- Na2BeB2O5 (space group C2/c), V_{B} defect: r2SCAN with HSE06 band edges ε(2+/+) − Ev 0.30 eV, Ec − ε(2+/+) 6.46 eV, ε(+/0) − Ev 2.46 eV, Ec − ε(+/0) 4.30 eV, ε(0/-) − Ev 3.18 eV, Ec − ε(0/-) 3.58 eV
- GdY2Rh2PdTl3 (space group Amm2): r2SCAN meta-GGA Vzz at the Rh nucleus 10.6 ×10²¹ V/m², η of the EFG at Rh 0.36, Vzz at the Pd nucleus 3.04 ×10²¹ V/m², η of the EFG at Pd 0.45, size of the Pd NMR quadrupolar coupling CQ 48.5 MHz, highest NQR transition frequency for Pd 14.0 MHz
- HfRhCuGa (space group F-43m): r2SCAN meta-GGA unscreened free-carrier plasma energy ħω_p 4.48 eV, lowest-energy plasmon 14.45 eV, αs (opaque sample) 48 %, light transmittance τv of a 10 nm layer 40 %, average interband contribution to Im(ε) in the 800–2500 nm range 22
- Li4Sr3Ge2N6 (space group C2/m): r2SCAN shifted to the HSE06 gap index of refraction at 589 nm for light polarized 36° from the c-axis 2.22, 589 nm refractive index along an indicatrix axis inclined at 35° to a 2.30, index of refraction along b at a wavelength of 589 nm 2.32
- Cs5AuBi2 (space group R-3m): r2SCAN+rVV10 occupation n_6p per Bi atom 4.5, mean energy of the filled bismuth 6p states measured from the valence band edge -0.86 eV
- Li6FeF8 (space group Immm): HSE06 hybrid DFT largest magnitude of the magnetisation integrated over one Fe-centred atomic sphere 3.43 μB
- CmPd3 (space group Pm-3m): r2SCAN meta-GGA d ln M/d ln V 0.07, bulk modulus of elasticity 134 GPa
- Li4Ag3CaF12 (space group Im-3): r2SCAN meta-GGA convex hull distance ΔE_hull 5 meV atom⁻¹, atomization energy per atom 3.88 eV/atom, density ρ 4.80 g/cm^3
- ZnFe2(PO4)2 (space group C2/c): r2SCAN+U Vzz at the Zn nucleus 3.35 ×10²¹ V/m², η of the EFG at Zn 0.70, size of the Zn NMR quadrupolar coupling CQ 9.87 MHz, highest NQR transition frequency for Zn 2.75 MHz
- Ca2Al2S5 (space group P-3m1): PBEsol+D3(BJ) hole effective mass (harmonic mean over directions) 0.688 m₀
- Ba2CdTeO6 (space group R-3), (0001) plane strained biaxially by +1.2%: DFT (PBEsol) average volume per atom 14.7 Å³ per atom
- rutile GeO2 (space group P42/mnm), F_{O}-N_{O} pair: r2SCAN meta-GGA (remark: F_O–N_O(+4) may not be converged) metastable ε(5+/4+) − Ev -0.81 eV
- YNbSe4 (space group C2/c): r2SCAN meta-GGA formation energy per atom -1.30 eV/atom
- Rh5CuIn4 (space group P4/mmm): r2SCAN meta-GGA density of states at the Fermi level 0.39 per eV per atom
- fergusonite LaNbO4 (space group C2/c): HSE06 hybrid DFT (remark: doubtful: it includes the strain energy of another functional's geometry) formation energy per atom -3.27 eV/atom
- melt-quenched amorphous Ge0.07Te0.65Se0.28: r2SCAN+rVV10 (remark: a learned potential made the glass) density ρ 5.298 g/cm^3, elastic modulus (E) 18.143 GPa, mean coordination number 2.324, average bond length d_avg 2.668 angstrom, formation energy relative to the pure elements 0.051 eV/atom
- Ac3CuGa2O9 (space group P-3m1): r2SCAN meta-GGA electron mass m* in the basal (ab) plane 0.88 m₀, c-axis electron effective mass 0.99 m₀
- CsPdTc2O8 (space group C2/m): r2SCAN meta-GGA electron effective mass along [100] 1.4 m₀, b-axis electron effective mass 2.1 m₀, conduction-band effective mass normal to the (001) plane 10 m₀
- ScO (space group Pmmn): r2SCAN meta-GGA volume-normalized absorption cross section of a small nanosphere in water (400–700 nm) 23 μm²/μm³, volume-normalized absorption cross section of a small nanosphere in water (700–1350 nm) 11 μm²/μm³
- Zr5Se4 (space group I4/m): r2SCAN meta-GGA (remark: metallic, and in good metals electrons carry most of the heat) ratio of bulk to shear moduli (K/G) 2.42, longitudinal acoustic velocity 4.51 km s⁻¹, sound velocity vT (shear mode) 2.33 km s⁻¹, average elastic wave velocity vm 2.61 km s⁻¹, Debye temperature 276 K, theoretical minimum κL 0.65 W/(m·K)
- Fr2NaCeF6 (space group Fm-3m): HSE06 hybrid DFT theoretical minimum direct band gap 4.12 eV
- NiCu3 (space group R-3m): SOGGA N(E) within ~0.2 eV of EF 0.543 states/eV per atom
- MgSc2O4 (space group Fd-3m): DD-r2SCANH difference between the lowest direct and fundamental band gaps (E_dir − Eg) in DD-r2SCANH 0.00 eV
- I4/mcm SrS2(112) on R-3m NiCl2(0001): r2SCAN+rVV10 ideal work of separation 0.34 J m⁻², minimum distance across the interface d_min 3.17 angstrom, dipole-induced potential shift at the interface -1.04 eV